formula & symmetry & case & theory & result & measured \\
\hline
Hf5Tl & P-62m, #189 & - & DFT-r2SCAN & theoretical density 13.68 g/cm³; energy of cohesion 5.62 eV per atom; electronic DOS g(E_F) 0.59 per eV per atom & - \\
Fe2OCl4 & C2/m & - & DFT-r2SCAN & theoretical density 2.86 g/cm³; energy relative to the most stable decomposition products 27 meV per atom; energy of cohesion 3.69 eV per atom & - \\
CuFeF5 & P2/m, #10 & - & DFT-PBE & theoretical density 3.31 g/cm³; energy relative to the most stable decomposition products 32 meV per atom; energy of cohesion 3.91 eV per atom & - \\
LaRhB & P6_3/mmc, #194 & - & DFT-PBE & theoretical density 7.70 g/cm³; energy relative to the most stable decomposition products 190 meV per atom; energy of cohesion 5.87 eV per atom; electronic DOS g(E_F) 0.87 per eV per atom & - \\
Ta3W2C4 & P-3m1, #164 & - & DFT-r2SCAN & theoretical density 15.27 g/cm³; energy relative to the most stable decomposition products 67 meV per atom; energy of cohesion 8.24 eV per atom; electronic DOS g(E_F) 0.36 per eV per atom & - \\
CdHfN2 & R-3m & - & DFT-r2SCAN & theoretical density 10.45 g/cm³; energy relative to the most stable decomposition products 141 meV per atom; energy of cohesion 5.21 eV per atom & - \\
Mg2Pd5CdBi2 & R3m & - & DFT-r2SCAN & theoretical density 10.23 g/cm³; energy of cohesion 3.40 eV per atom; electronic DOS g(E_F) 0.323 per eV per atom & - \\
K2PtTe2 & Immm, #71 & - & rev-vdW-DF2 & theoretical density 5.48 g/cm³; energy relative to the most stable decomposition products -43 meV per atom & - \\
LaCu2Ga & Pmma, #51 & without spin polarization & r²SCAN+rVV10 & theoretical density 7.51 g/cm³; energy of cohesion 4.25 eV per atom; electronic DOS g(E_F) 0.593 per eV per atom & - \\
InGa3PBi3 & R3m, #160 & - & DFT-PBE & theoretical density 6.469 g/cm³; mean nearest-neighbour distance 2.616 Å; lattice parameter a 8.911 Å; unit cell dimension c 11.00 Å; Bi–neighbour distance averaged over the 4 closest atoms 2.812 Å & - \\
FeSbO4 & P21212 & - & r²SCAN+U & theoretical density 6.14 g/cm³ & FeSbO4 (rutile, P42/mnm): density = 6 g/cm³ (powder) \\
CuMn3Se4 & R3m, #160 & - & DFT-r2SCAN & theoretical density 5.70 g/cm³; energy relative to the most stable decomposition products 34 meV per atom; energy of cohesion 3.69 eV per atom; electronic DOS g(E_F) 0.33 per eV per atom & - \\
Ba2Mn3CoAs4 & P42/mcm & - & DFT-r2SCAN & theoretical density 5.82 g/cm³; energy relative to the most stable decomposition products 51 meV per atom; energy of cohesion 3.85 eV per atom & - \\
U2W2C3 & C2/m, #12 & - & DFT-r2SCAN & theoretical density 14.53 g/cm³; energy relative to the most stable decomposition products 129 meV per atom; energy of cohesion 7.30 eV per atom; electronic DOS g(E_F) 0.86 per eV per atom & - \\
CuICl & Cm & - & r²SCAN+rVV10 & theoretical density 4.73 g/cm³; energy relative to the most stable decomposition products 32 meV per atom; energy of cohesion 2.75 eV per atom & - \\
NaHf2BS2 & P-3m1 & - & DFT-r2SCAN & theoretical density 7.23 g/cm³; energy of cohesion 5.74 eV per atom; electronic DOS g(E_F) 0.16 per eV per atom & - \\
Cs2CeI6 & Fm-3m & - & DFT-r2SCAN & theoretical density 4.44 g/cm³; energy relative to the most stable decomposition products -15 meV per atom; energy of cohesion 3.03 eV per atom & - \\
Ti2Sn & P63/mmc & - & DFT-r2SCAN & theoretical density 6.52 g/cm³; energy of cohesion 4.58 eV per atom; electronic DOS g(E_F) 0.26 per eV per atom & - \\
Sc2RhBr2 & P-3m1 & - & r²SCAN+rVV10 & theoretical density 5.06 g/cm³; energy relative to the most stable decomposition products 167 meV per atom; energy of cohesion 4.77 eV per atom; electronic DOS g(E_F) 0.50 per eV per atom & - \\
Li3HgBi2 & P4/mmm & - & r²SCAN+rVV10 & theoretical density 8.28 g/cm³; energy relative to the most stable decomposition products 31 meV per atom; energy of cohesion 2.17 eV per atom; electronic DOS g(E_F) 0.31 per eV per atom & - \\
Li2NiH5 & Imm2, #44 & - & DFT-PBEsol & theoretical density 1.92 g/cm³; electronic DOS g(E_F) 0.07 per eV per atom & - \\
MgV2O6 & I4/mmm, #139 & - & DFT-PBE & theoretical density 1.45 g/cm³; energy relative to the most stable decomposition products -22 meV per atom; energy of cohesion 5.93 eV per atom & - \\
InI2Br & I4/mmm, #139 & - & r²SCAN+rVV10 & theoretical density 5.06 g/cm³; energy relative to the most stable decomposition products 155 meV per atom; energy of cohesion 2.35 eV per atom & - \\
BiPaO4 & P4/mmm & - & DFT-r2SCAN & theoretical density 10.21 g/cm³; energy relative to the most stable decomposition products 19 meV per atom; energy of cohesion 6.16 eV per atom & - \\
Ca8PdSnO12 & R-3, #148 & - & DFT-r2SCAN & theoretical density 4.28 g/cm³; energy relative to the most stable decomposition products 51 meV per atom; energy of cohesion 5.32 eV per atom & - \\
behierite (TaBO4) & - & - & r²SCAN+rVV10 & theoretical density 8.05 g/cm³; energy relative to the most stable decomposition products -89 meV per atom; energy of cohesion 7.33 eV per atom & density = 7.86 g/cm³ (behierite) \\
SrZn(CO3)2 & R-3 & - & DFT-r2SCAN & theoretical density 3.92 g/cm³; energy relative to the most stable decomposition products 23 meV per atom; energy of cohesion 5.55 eV per atom & - \\
Mn2OF2 & P-1 & - & r²SCAN+U & theoretical density 4.15 g/cm³; energy relative to the most stable decomposition products 82 meV per atom & - \\
LiLa(CN2)2 & P2_1/m, #11 & - & DFT-r2SCAN & theoretical density 3.46 g/cm³; energy relative to the most stable decomposition products 14 meV per atom; energy of cohesion 5.85 eV per atom & - \\
V6RhSi & Pm-3, #200 & - & DFT-r2SCAN & theoretical density 6.93 g/cm³; energy relative to the most stable decomposition products 23 meV per atom; energy of cohesion 5.18 eV per atom; electronic DOS g(E_F) 1.14 per eV per atom & - \\
Fe2OsIr & Fm-3m, #225 & - & DFT-r2SCAN & theoretical density 15.51 g/cm³; energy of cohesion 6.16 eV per atom; electronic DOS g(E_F) 0.462 per eV per atom & - \\
Hf3Zr2MnSb3 & P6_3/mcm, #193 & - & r²SCAN+rVV10 & theoretical density 10.33 g/cm³; energy of cohesion 5.41 eV per atom; electronic DOS g(E_F) 0.749 per eV per atom & - \\